First-principles data

We ran r²SCANh on K₃Ta₃O₆(BO₃)₂ (P-62m, hexagonal) and found that its calculated minimum direct band gap is 4.20 eV, its calculated Eg (with SOC) is 4.06 eV, its ρ is 5.58 g cm⁻³ and its E_hull (compound itself excluded from the hull) is -16 meV per atom. In the lab, it shows a band gap of 4.0 eV (powder, polymerisable complex gel synthesis) and a density of 5.61 g/cm³ (single crystal, measured density).